At the MACE-MPA-0 (machine-learned potential) level, Zn₄InAlO₇ in P6₃/mmc, no. 194 (uniaxially strained by -0.8% along [11̄00]) shows a volume per atom of 12 Å^3/atom.
At the r²SCAN level, Ta4Mo in I4/m shows a volume per atom of 18 Å^3/atom.